Task: estimate the r2SCAN+rVV10 result for In3Te2Se [I4/mmm].
Answer: unit cell volume (12 atoms) 337.2 Å³ and volume per atom 28.10 Å³

Q: What does DFT (PBEsol) give for Si2GeSn [R3m]?
A: The unit cell volume (hexagonal axes, 12 atoms) is 287.0 Å³.

Task: estimate the DFT (r2SCAN) result for CoVO4 [P2/c].
Answer: volume of the unit cell (Z = 2) 107.9 Å³

Task: estimate the PBE+D3(BJ) result for MoTaS2Se2 [P-6m2].
Answer: cell volume V (Z = 1) 115.4 Å³ and volume per atom 19.23 Å³

Q: What does r2SCAN+rVV10 give for Rb3AcU2Se6 [C2/m]?
A: The conventional cell volume (Z = 2) is 806.4 Å³.

Q: What does DFT (PBEsol) give for CrB-type LaGa [Cmcm]?
A: The volume of the unit cell (8 atoms) is 212.1 Å³.

Q: What does SevenNet-0 (machine-learned potential) give for YGaAl2O6 [R32]?
A: The unit cell volume (hexagonal axes) is 638.5 Å³ and the number of atoms in the cell is 60.

Q: What does DFT (r2SCAN) give for DySCl [P2_1/c]?
A: The volume of the unit cell (Z = 4) is 294.2 Å³.

Q: What does AM05 give for NiCuAl [Amm2]?
A: The unit cell volume is 164.9 Å³ and the number of atoms in the cell is 12.

Task: estimate the DFT-LDA result for ZrTiN2Cl2 [Pmm2].
Answer: unit cell volume (6 atoms) 102.6 Å³

Q: What does DFT-LDA give for InAlN2 [I-42d]?
A: The cell volume V is 197.9 Å³ and the number of atoms in the cell is 16.

Q: What does DFT (PBEsol) give for trigonal BaSi2 [P-3m1]?
A: The cell volume (Z = 1) is 73.25 Å³.

Task: estimate the DFT (r2SCAN) result for In8(BF6)(AsF6)7 [R-3].
Answer: cell volume V (hexagonal axes) 2782 Å³ and number of formula units Z 3

Q: What does DFT (r2SCAN) give for beta-Sn3N4?
A: The cell volume V (Z = 2) is 233.0 Å³.

Task: estimate the MACE-MPA-0 (machine-learned potential) result for cubic BaSnO3 [Pm-3m].
Answer: unit-cell volume (Z = 1) 73.25 Å³ and volume per atom 14.65 Å³

Task: estimate the r2SCAN+SOC result for TaPd2 [Immm].
Answer: unit cell volume (Z = 2) 93.20 Å³

Task: estimate the BEEF-vdW result for Pt3In [Cmmm].
Answer: volume of the unit cell (Z = 2) 136.6 Å³

Task: estimate the DFT (r2SCAN) result for RbRuF4 [Amm2].
Answer: unit cell volume 1192 Å³ and number of formula units Z 12

Task: estimate the DFT (r2SCAN) result for K4Na2Li2Te3Se [Fmm2].
Answer: unit-cell volume 1503 Å³, number of formula units Z 4 and volume per atom 31.31 Å³

Q: What does DFT (PBEsol) give for LaPt2Ni3 [P6/mmm]?
A: The volume of the conventional unit cell is 94.53 Å³ and the number of atoms in the cell is 6.

Q: What does DFT (PBE) give for CdHgTe2 [R3m]?
A: The conventional cell volume (hexagonal axes) is 438.2 Å³ and the number of formula units Z is 3.

Task: estimate the DFT-LDA result for fluorite CdF2 [Fm-3m].
Answer: cell volume (12 atoms) 148.6 Å³

Q: What does DFT (r2SCAN) give for Cs2AcLaSe2S2 [P2/m]?
A: The unit-cell volume is 288.3 Å³ and the number of formula units Z is 1.

Q: What does r2SCAN+U+rVV10 give for Ca2FeO3Br [P4/nmm]?
A: The unit cell volume (14 atoms) is 215.5 Å³ and the volume per atom is 15.39 Å³.